First-principles data

barium calcium lanthanum selenide (Ba2CaLaSe4) (P2/m, monoclinic) was studied in r2SCAN+rVV10, where its electronic density of states at the Fermi level N(EF) equals 0.27 per eV per atom.
bcc Fe was studied in r²SCAN, where its electronic density of states at the Fermi level N(EF) equals 0.73 per eV per atom.